Simulation summary

r2SCAN gives Al12Ti56Zr32 glass (remark: a learned potential made the glass; some cells are partly ordered) a Kubo-Greenwood dc resistivity at T = 300 K of 180 μΩ cm.
r2SCAN gives Ti38Zr62 glass (remark: a learned potential made the glass; some cells are partly ordered) a Kubo-Greenwood dc resistivity at T = 300 K of 161 μΩ cm.
r2SCAN gives Ni65Zn35 glass (remark: a learned potential made the glass; some cells are partly ordered) a Kubo-Greenwood dc resistivity at T = 300 K of 99.7 μΩ cm.
r2SCAN gives Mg61Ni7Ta32 glass (remark: a learned potential made the glass; the alloy has partly unmixed; some cells are partly ordered) a Kubo-Greenwood dc resistivity at T = 300 K of 142 μΩ cm.
r2SCAN gives B8Nb23Pd7Ta62 glass (remark: a learned potential made the glass) a Kubo-Greenwood dc resistivity at T = 300 K of 149 μΩ cm.
r2SCAN predicts that Cu10P20Ta19Zr51 glass (remark: a learned potential made the glass) has a Kubo-Greenwood dc resistivity at T = 300 K of 191 μΩ cm.